Calculated properties

| Crystal | Symmetry | Case | Theory | Remark | Result |
|---|---|---|---|---|---|
| CoIn3 | P42/mnm, No. 136 | - | r²SCAN | - | formation energy -0.01 eV/atom |
| Mo0.5W0.5S2/InSe vdW heterojunction | - | - | r²SCAN+rVV10 | - | binding energy 14.5 meV/Å²; spacing 3.45 Å; interface dipole -0.0147 eV |
| ThGeS | I4/mmm | holes | r²SCAN + spin-orbit coupling | The undoped crystal's own electrons and holes change the coefficient by 10 μV/K or more up to 10²¹ per cm³ at 300 K, up to 10²¹ at 600 K and up to 10²¹ at 900 K, and the second set's often at heavier doping and lower temperature too. Those values hang on the overlap, and on giving electrons and holes the same relaxation time. r2SCAN can close a real gap. HSE06 gives these bands no gap | Seebeck coefficient at 300 K (doping 1e+19 per cm³) 35 μV/K |
| Ti6SiTe2 | P-62m | - | r²SCAN | - | absorption of a small sphere in water (400 to 700 nm) 18 μm²/μm³; absorption of a small sphere in water (700 to 1350 nm) 3.9 μm²/μm³ |
| Bi7In12Mg | R-3, No. 148 | - | r²SCAN+rVV10 | - | field gradient Vzz (Mg) 0.70 ×10²¹ V/m²; field gradient's asymmetry (Mg) 0.00; quadrupole coupling size (Mg) 3.36 MHz; highest NQR line (Mg) 1.01 MHz |
| Ba2KO6Tc | P21/c, No. 14 | - | r²SCAN | - | mean Bader basin volume (K) 16.7 Å³; mean Bader basin volume (Ba) 24.3 Å³; mean Bader basin volume (Tc) 8.3 Å³; mean Bader basin volume (O) 14.7 Å³ |
| PbS2Ti | R-3m, No. 166 | - | r²SCAN | - | calculated band gap 0.00 eV |
| Bi5Ga2O12 | C2/m, No. 12 | - | r²SCAN | - | mean ε2 of the transitions between bands from 800 to 2500 nm 1.8; mean absorption of a small sphere in water from 700 to 1350 nm 2.32 μm² per μm³; mean absorption of a small sphere in water from 400 to 700 nm 8.4 μm² per μm³ |